DFT results

S2 Tb1 Tl1 (No. 166) | r2SCAN+rVV10 | phonon free energy at 50 K 25 meV per atom | phonon free energy at 100 K 19 meV per atom | phonon free energy at 200 K -7 meV per atom | phonon free energy at 298 K -43 meV per atom | phonon free energy at 600 K -199 meV per atom | phonon free energy at 1000 K -464 meV per atom